Formula; Symmetry; System; Functional; Remark; Result; expt.
Y₅CoHg₄; P4/mmm; 0.5 GPa; PBEsol+DMFT; -; electronic heat capacity coefficient γ 29.73 mJ/(mol K²); -
Ca₂YScTe₄; P2/m; -; r2SCAN+rVV10; -; "energy above hull 51 meV/atom; cohesive energy 4.52 eV/atom; states at Fermi level 0.49 per eV per atom; unenhanced Sommerfeld coefficient 9.12 mJ/(mol K²); density 5.16 g/cm³; formation energy with spin-orbit coupling -1.639 eV/atom"; -
Ce3TaO6Br3; P63/m; -; r2SCAN+U; -; "energy above hull 0.0 meV/atom; states at Fermi level 1.07 per eV per atom; unenhanced Sommerfeld coefficient 32.6 mJ/(mol K²); density 7.14 g/cm³; states at Fermi level with spin-orbit coupling 1.07 per eV per atom"; -
B2 AuZn; Pm-3m; -; r²SCAN; -; "energy above hull 11 meV/atom; cohesive energy 2.67 eV/atom; states at Fermi level 0.23 per eV per atom; unenhanced Sommerfeld coefficient 1.08 mJ/(mol K²); density 13.96 g/cm³; formation energy with spin-orbit coupling -0.227 eV/atom"; formation enthalpy -46.1 kJ/mol (298 K)
CaIrIn₆; P4/mmm; -; r²SCAN; -; "energy above hull 53 meV/atom; cohesive energy 3.26 eV/atom; states at Fermi level 0.36 per eV per atom; unenhanced Sommerfeld coefficient 6.88 mJ/(mol K²); density 7.61 g/cm³; formation energy with spin-orbit coupling -0.313 eV/atom"; -
MnFeNi₂B₄; Imm2; -; r2SCAN, harmonic, at constant volume; -; harmonic heat capacity at 298 K by r2SCAN 144.0 J/(mol K); -
Co2GeS4; I-42m; -; PBEsol+DMFT; doubtful: the run may have ended in a false, metastable or unconverged electronic or spin state; electronic heat capacity coefficient γ 35.714 mJ/(mol K²); -
LuCrO4; I4122; -; r2SCAN+U; -; "vibrational entropy (50 K) 8.4 J/(mol K); vibrational entropy (100 K) 32.4 J/(mol K); vibrational entropy (200 K) 83.4 J/(mol K); vibrational entropy (298 K) 124.2 J/(mol K); vibrational entropy (600 K) 212.4 J/(mol K); vibrational entropy (1000 K) 284.4 J/(mol K)"; -
Sr₂MgIr; R3m; -; r2SCAN+rVV10; -; "energy above hull 73 meV/atom; cohesive energy 3.49 eV/atom; states at Fermi level 0.65 per eV per atom; unenhanced Sommerfeld coefficient 6.16 mJ/(mol K²); density 4.75 g/cm³; formation energy with spin-orbit coupling -0.136 eV/atom"; -
Ba2Ir3RhGa10; Cm; -; PBEsol+DMFT; -; electronic heat capacity coefficient γ 14.58 mJ/(mol K²); -
VNi₈; I4/mmm; -; PBEsol+DMFT; -; electronic heat capacity coefficient γ 49.491 mJ/(mol K²); -
Sc₄AuIn₃; P4/mmm; -; r²SCAN; -; "energy above hull 27 meV/atom; cohesive energy 3.95 eV/atom; states at Fermi level 0.65 per eV per atom; unenhanced Sommerfeld coefficient 12.32 mJ/(mol K²); density 6.91 g/cm³; formation energy with spin-orbit coupling -0.624 eV/atom"; -
VPt4Zn3; P4/mmm; -; r²SCAN; -; "energy above hull 9 meV/atom; cohesive energy 4.61 eV/atom; states at Fermi level 0.35 per eV per atom; unenhanced Sommerfeld coefficient 6.64 mJ/(mol K²); density 14.97 g/cm³; formation energy with spin-orbit coupling -0.609 eV/atom"; -
SrPt2GeSi; P4/nmm; -; r²SCAN; -; "energy above hull 11 meV/atom; cohesive energy 5.26 eV/atom; states at Fermi level 0.44 per eV per atom; unenhanced Sommerfeld coefficient 5.15 mJ/(mol K²); density 10.13 g/cm³; formation energy with spin-orbit coupling -0.899 eV/atom"; -
ZnPt₂O₃; I-4m2; -; r2SCAN, quasi-harmonic to first order, at constant pressure, with the electrons' part, if any; -; heat capacity at constant pressure at 300 K by r2SCAN 115.8 J/(mol K); -
TiAl₂Si; I4/mmm; -; PBEsol+DMFT at 600 K with a fixed double counting; -; "magnetic ions' share of the states at the poorer edge of the gap by DMFT, taken as 0 if there is no gap or a wide band sets it 0.00 %; electronic heat capacity coefficient by DMFT 5.36 mJ/(mol K²)"; -
YVO4; I41/amd; -; r²SCAN; -; "lowest optical phonon at the zone centre (negative if imaginary) 92.90 cm⁻¹; mean linear thermal expansion coefficient at 300 K 3.813 10⁻⁶/K; mean Grüneisen parameter at 300 K 0.691; heat capacity at constant pressure at 300 K 110.76 J/(mol K); entropy at 298.15 K 113.04 J/(mol K)"; linear thermal expansion coefficient 7.3 10⁻⁶/K, heat capacity 104 J/(mol K) (single crystal, 300 K)
Sc₂MnZn₆; P-3m1; -; r²SCAN; -; "energy above hull 67 meV/atom; cohesive energy 2.49 eV/atom; states at Fermi level 0.61 per eV per atom; unenhanced Sommerfeld coefficient 12.87 mJ/(mol K²); density 6.08 g/cm³"; -
Ac₂NiO₄; I4/mmm; -; r2SCAN+U; -; "isochoric heat capacity (50 K) 39.2 J/(mol K); isochoric heat capacity (100 K) 82.6 J/(mol K); isochoric heat capacity (200 K) 129.5 J/(mol K); isochoric heat capacity (298 K) 149.8 J/(mol K); isochoric heat capacity (600 K) 167.3 J/(mol K); isochoric heat capacity (1000 K) 172.2 J/(mol K)"; -
Rh₇IrAl₈; P4/mmm; -; r2SCAN, harmonic; -; "ratio of the lowest phonon gap's upper edge to its lower (1 if there is no gap) by r2SCAN 1.17; zero-point energy by r2SCAN 44.2 meV per atom; vibrational entropy at 298 K by r2SCAN 398 J/(mol K)"; -
VWB₂; Amm2; -; r²SCAN; -; "energy above hull 0.0 meV/atom; cohesive energy 6.95 eV/atom; states at Fermi level 0.42 per eV per atom; unenhanced Sommerfeld coefficient 4.00 mJ/(mol K²); density 11.02 g/cm³; formation energy with spin-orbit coupling -0.686 eV/atom"; -
ordered SnSe₀.₂₅S₀.₇₅; Pm; -; r2SCAN+rVV10; -; "vibrational entropy (50 K) 13.8 J/(mol K); vibrational entropy (100 K) 33.2 J/(mol K); vibrational entropy (200 K) 61.4 J/(mol K); vibrational entropy (298 K) 80.0 J/(mol K); vibrational entropy (600 K) 114.0 J/(mol K); vibrational entropy (1000 K) 139.4 J/(mol K)"; -
HoMn2Si2; I4/mmm; -; r²SCAN; -; "energy above hull 0.0 meV/atom; states at Fermi level 0.37 per eV per atom; unenhanced Sommerfeld coefficient 4.40 mJ/(mol K²); density 7.05 g/cm³; net moment without 4f moments 0.00 μB per formula unit"; -
CaGa3; P63/mmc; -; r²SCAN; -; "energy above hull 110 meV/atom; cohesive energy 3.03 eV/atom; states at Fermi level 0.51 per eV per atom; unenhanced Sommerfeld coefficient 4.84 mJ/(mol K²); density 5.02 g/cm³"; -